Calculated properties

r²SCAN predicts that Pt7Ge2Si2 (space group P3m1) has a unit cell volume (Z = 1) of 179.8 Å³. r2SCAN+rVV10 predicts that SnAs₂Te₄ (space group R-3m) has a unit cell volume (hexagonal axes, 21 atoms) of 612.3 Å³ and a volume per atom of 29.16 Å³. PET-OMat-S (machine-learned potential) predicts that La6GdSe8 (space group Fm-3m) has a volume of the conventional unit cell of 1797 Å³ and a number of atoms in the cell of 60. rev-vdW-DF2 gives B₂NP (space group P-3m1) a unit-cell volume of 31.31 Å³, a number of formula units Z of 1 and a volume per atom of 7.827 Å³. WC predicts that Ga4AsP3 (space group P-43m) has a unit cell volume of 169.3 Å³, a number of formula units Z of 1 and a volume per atom of 21.17 Å³. r²SCAN gives Si3As4 (space group P-43m) a conventional cell volume of 151.3 Å³, a number of atoms in the cell of 7 and a volume per atom of 21.61 Å³. r²SCAN predicts that KNaIn2Br4 (space group P2/m) has a cell volume V of 272.3 Å³ and a number of formula units Z of 1. MACE-MPA-0 (machine-learned potential) predicts that tantalum pentoxide (space group Pmmn) (remark: doubtful) has a unit cell volume of 198.8 Å³ and a number of atoms in the cell of 14. LDA predicts that RbAlBiH (space group P3m1) has a volume of the conventional unit cell (4 atoms) of 104.4 Å³. r2SCAN+rVV10 gives CaMo3N6 (space group P63/mcm) a conventional cell volume of 260.4 Å³ and a number of atoms in the cell of 20. r²SCAN gives U₃Cu₂Sb₃ (space group P6₃/mmc) a unit-cell volume (Z = 2) of 406.6 Å³. r²SCAN predicts that Pd2CoNiSn8 (space group I4/mmm) has a conventional cell volume (24 atoms) of 508.7 Å³ and a volume per atom of 21.20 Å³.